## tetragonal Na₄MgIn₃ in P-4m2, #115
r2SCAN meta-GGA results
volume of the unit cell (8 atoms): 199.0 Å³
volume per atom: 24.87 Å³

## orthorhombic Nb₃V₂Cr in Cmmm, #65
HSE06 hybrid DFT results
volume of the unit cell (12 atoms): 182.9 Å³

## monoclinic ZnCdSn₂P₂As₂ in C2, #5
DFT (PBEsol) results
volume of the unit cell: 399.6 Å³
number of formula units Z: 2

## cubic hafnium(IV) oxide
DFT-LDA results
volume of the unit cell (Z = 4): 124.7 Å³

## rhombohedral Sc₄RhGa₂Al in R-3m, #166
r2SCAN meta-GGA results
volume of the unit cell (hexagonal axes, 24 atoms): 439.9 Å³
volume per atom: 18.33 Å³

## monoclinic BaAg₃Sb₂ in C2/m, #12
r2SCAN+rVV10 results
volume of the unit cell: 613.2 Å³
number of atoms in the cell: 24

## orthorhombic AgInSb₂ in Pmm2, #25
HSE06 hybrid DFT results
remark: doubtful: it relaxed to a cell whose proportions differ from the given one's by over 8%
volume of the unit cell (Z = 1): 97.02 Å³
volume per atom: 24.26 Å³

## monoclinic TiCo₂PdSi₄ in Pm, #6
DFT (PBEsol) results
volume of the unit cell (Z = 1): 103.0 Å³

## orthorhombic V₅Mo in Cmmm, #65
r2SCAN meta-GGA results
volume of the unit cell: 163.5 Å³
number of formula units Z: 2
volume per atom: 13.62 Å³

## monoclinic La₂BiSbO₈ in C2, #5
HSE06 hybrid DFT results
volume of the unit cell: 343.1 Å³
number of formula units Z: 2
volume per atom: 14.29 Å³

## MnV in Pm-3m
PET-OMat-S (machine-learned potential) results
volume of the unit cell (Z = 1): 23.71 Å³

## cubic strontium chromite
PET-OMat-S (machine-learned potential) results
volume of the unit cell: 58.03 Å³
number of atoms in the cell: 5
volume per atom: 11.61 Å³

## orthorhombic La₂Cu₂Sn in Immm, #71
HISS+SOC results
volume of the unit cell: 241.2 Å³
number of atoms in the cell: 10

## MgZnTe2 in P-4m2
DFT (PBEsol) results
volume of the unit cell (4 atoms): 122.2 Å³

## orthorhombic Mg₂NiS₃O in Amm2, #38
DFT-LDA results
volume of the unit cell (14 atoms): 216.4 Å³

## orthorhombic KIn(TeO₃)₂ in Pnma, #62
HSEsol results
volume of the unit cell (Z = 4): 629.6 Å³